Within optPBE-vdW, Hg4MgSe4Te [Imm2] is found to have a unit-cell volume (20 atoms) of 634.7 Å³ and a volume per atom of 31.73 Å³.

the Al-Pb compound Al8Pb [I4/mmm] was studied in PET-MAD-S 1.6 (machine-learned potential), where its cell volume V equals 320.3 Å³ and its number of atoms in the cell equals 18.

the chromium titanium oxide CrTiO4 [Cmmm] was studied in r2SCAN, where its unit cell volume (12 atoms) equals 119.8 Å³ and its volume per atom equals 9.980 Å³.

the copper niobium sulfide CuNbS3 [Pnma] was studied in r2SCAN, where its unit cell volume (Z = 4) equals 425.8 Å³.

Within PBE, NaP2BiSe6 [P21] is found to have a cell volume V (20 atoms) of 536.4 Å³.

the Mg-Cr-Sn compound MgCrSn4 [I4/mcm] was studied in r2SCAN, where its unit cell volume equals 557.5 Å³, its number of formula units Z equals 4 and its volume per atom equals 23.23 Å³.

the calcium iron aluminum oxide Ca2FeAlO5 [Ima2] was studied in r²SCAN+U, where its cell volume equals 432.4 Å³, its number of atoms in the cell equals 36 and its volume per atom equals 12.01 Å³.

Within HSEsol, the lithium aluminum titanium oxide LiAlTiO4 [Imma] is found to have a cell volume V (Z = 4) of 266.8 Å³.